{"formula": "Ag3Sn4", "sg": "C2/m", "xc": "r²SCAN", "plasma frequency [eV]": 6.39, "rms Fermi velocity [×10⁵ m/s]": 10.2, "resistivity times mean free path [×10⁻¹⁶ Ω m²]": 12.9, "lowest plasma frequency [eV]": 5.98, "highest plasma frequency [eV]": 6.79, "resistivity times mean free path along best axis [×10⁻¹⁶ Ω m²]": 11.4}
{"formula": "CaIn4", "sg": "Imma", "xc": "r²SCAN", "plasma frequency [eV]": 5.84, "rms Fermi velocity [×10⁵ m/s]": 8.79, "resistivity times mean free path [×10⁻¹⁶ Ω m²]": 13.4, "lowest plasma frequency [eV]": 5.45, "highest plasma frequency [eV]": 6.31, "resistivity times mean free path along best axis [×10⁻¹⁶ Ω m²]": 11.8}